Computed values

Compound	Space group	System	Functional	Remark	Result
triclinic TiSOCl6	P-1	-	r2SCAN+rVV10	-	calculated VBM–CBM gap 2.69 eV
glassy Hf18.18N18.18O45.45Si18.18	-	Si antisite on the O site (Si_{O})	HSE06	this method failed its lab check in oxides; a learned potential made the glass	standard deviation over sites of the +2/+1 transition level above the valence band edge 0.40 eV; standard deviation over sites of the +1/0 transition level above the valence band edge 0.59 eV; standard deviation over sites of the 0/-1 transition level above the valence band edge 0.41 eV; standard deviation over sites of the -1/-2 transition level above the valence band edge 0.36 eV; standard deviation over sites of the +2/0 transition level above the valence band edge 0.32 eV; standard deviation over sites of the 0/-2 transition level above the valence band edge 0.28 eV
cubic GdSb	Fm-3m	-	r2SCAN+rVV10	-	interband part of Im ε(ω) at a photon energy of 0.5 eV 1.2; interband part of Im ε(ω) at a photon energy of 0.75 eV 4.5; interband part of Im ε(ω) at a photon energy of 1 eV 14; interband part of Im ε(ω) at a photon energy of 1.25 eV 16; interband part of Im ε(ω) at a photon energy of 1.5 eV 14; interband part of Im ε(ω) at a photon energy of 2 eV 13
C-type Lu2Si2O7	-	native Lu interstitial (Lu_{i})	r2SCAN with HSE06 band edges	further charges may be stable	number of unpaired electrons in the +3 charge state 0.00; number of unpaired electrons in the +2 charge state 1; number of unpaired electrons in the +1 charge state 0.00